Calculated properties

Compound	Space group	Theory	Harmonic heat capacity at 298 K by a learned potential [J/(mol K)]
Ca3NF3	Pm-3m, cubic	a learned potential, harmonic, at constant volume, without any electrons' part, on a structure that the potential relaxed and DFT didn't	151.2